First-principles data

- cubic Ag3Sb4Sc3 (I-43d): r²SCAN mean Bader charge (Sc) 1.60 e, mean Bader charge (Ag) -0.76 e, mean Bader charge (Sb) -0.63 e
- Sc4Pd3Cu (P4/mmm): r²SCAN states at the Fermi level 0.58 per eV per atom
- tetragonal Al2MoO6 (P4_2/mnm), O monovacancy, site 8j at 0.3 0.3 0.33: r2SCAN with HSE06 band edges (remark: further charges may be stable) transition level above valence band (+2/+1) 1.77 eV, transition level below conduction band (+2/+1) 0.44 eV
- In(110) grown on RuB2(110): r2SCAN+rVV10 work of separation 1.87 J/m², shortest distance across 2.35 Å, contact potential -1.29 eV
- tetragonal F6KPdRb2 (I4/m): r²SCAN electron density of states mass 30 m_e, effective density of conduction states at 300 K 4.1e+21 per cm³, distance to the next conduction band of its spin 0.43 eV, hole density of states mass 25 m_e, effective density of valence states at 300 K 3.2e+21 per cm³, distance to the next valence band of its spin 1.11 eV
- tetragonal CsHI2 (I4/mcm): GGA-PBEsol calculated smallest direct gap 3.881 eV
- hexagonal AsCHfTa (P-6m2): r²SCAN elastic constant (C11) 350 GPa, elastic constant (C12) 114 GPa, elastic constant (C13) 142 GPa, elastic constant (C33) 400 GPa, elastic constant (C44) 183 GPa
- Ti4CP2 (Pbam): r²SCAN elastic constant (C11) 279 GPa, elastic constant (C12) 117 GPa, elastic constant (C13) 126 GPa, elastic constant (C22) 269 GPa, elastic constant (C23) 85.4 GPa, elastic constant (C33) 232 GPa
- wurtzite GaN (P63mc), Mg on Ga's site next to Sc on Ga's site: HSE06 transition level above valence band (0/-1) 0.13 eV, transition level below conduction band (0/-1) 3.06 eV
- orthorhombic Sb2Sc3Se (Immm), -2.4% uniaxial strain along [100]: GGA-PBEsol (remark: without LO-TO splitting) highest zone-center phonon 251 cm⁻¹
- tetragonal AlO6Re2 (P4_2/mnm): r²SCAN shear modulus 140 GPa, Young's modulus 360 GPa
- hexagonal PPtY (P6_3/mmc): r²SCAN mean Bader charge (Y) 1.86 e, mean Bader charge (Pt) -1.16 e, mean Bader charge (P) -0.71 e